First-principles data

When Al$_3$Ga$_3$N$_3$As$_2$P [P31m, no. 157] is calculated with r²SCAN, the cell volume (12 atoms) is 194.4 Å³.
When PbHgI4 [P3m1] is calculated with PBEsol+D3, the cell volume (Z = 1) is 219.2 Å³.
When Pd$_2$NiTi$_2$ [Cm, no. 8] is calculated with PET-OMat-S (machine-learned potential), the cell volume (10 atoms) is 146.9 Å³ and the volume per atom is 14.69 Å³.
When IrPtBr$_7$ [P$\bar{1}$, no. 2] is calculated with r²SCAN+rVV10, the cell volume (18 atoms) is 487.6 Å³ and the volume per atom is 27.09 Å³.
We ran r²SCAN on YAu3Ga2 [Pnma] and found that its cell volume is 469.7 Å³, its number of atoms in the cell is 24 and its volume per atom is 19.57 Å³.
We ran optB88-vdW on Ag$_4$Ru [R$\bar{3}$m, no. 166] and found that its cell volume (hexagonal axes) is 250.2 Å³, its number of formula units Z is 3 and its volume per atom is 16.68 Å³.
We ran r²SCAN on Na$_3$HF$_2$ [Immm, no. 71] and found that its cell volume (12 atoms) is 150.8 Å³.
We ran SOGGA11 on InHgTlBr$_6$ [P312, no. 149] (remark: doubtful: it relaxed to a cell whose proportions differ from the given one's by over 8%) and found that its cell volume is 419.1 Å³ and its number of atoms in the cell is 9.